{"compound": "manganese rhodium antimonide (Mn₅Rh₆Sb)", "space_group": "Immm", "method": "r²SCAN with spin–orbit coupling", "magnetic hardness parameter κ": 0.30, "upper bound on (BH)_max [kJ/m³]": 266, "spin magnetization μ₀M [T]": 1.51}
{"compound": "FePd8Ag2", "space_group": "C2/m", "method": "r²SCAN with spin–orbit coupling", "magnetic hardness parameter κ": 1.38, "upper bound on (BH)_max [kJ/m³]": 31, "spin magnetization μ₀M [T]": 0.39}
{"compound": "FeRh4ZnAl2", "space_group": "P4/mmm", "method": "r²SCAN with spin–orbit coupling", "magnetic hardness parameter κ": 0.77, "upper bound on (BH)_max [kJ/m³]": 49, "spin magnetization μ₀M [T]": 0.49}
{"compound": "intermetallic Ni₇Zn₃", "space_group": "C2/m", "method": "r²SCAN with spin–orbit coupling", "magnetic hardness parameter κ": 3.01, "upper bound on (BH)_max [kJ/m³]": 14, "spin magnetization μ₀M [T]": 0.26}